{"compound": "Nb4AuC2O", "space_group": "P-6m2", "method": "r2SCAN meta-GGA", "absorption of a small sphere in water (400 to 700 nm) [μm²/μm³]": 15, "absorption of a small sphere in water (700 to 1350 nm) [μm²/μm³]": 4.4}